DFT (r2SCAN) predicts that NbRuB (space group Pmma) has an average volume per atom of 12.2 Å3/atom.
rVV10 predicts that Pt2BiSe3 (space group R-3m) has a near-Fermi-level density of states (DOS, window half-width ≈ 0.4 eV) of 0.476 states/eV per atom.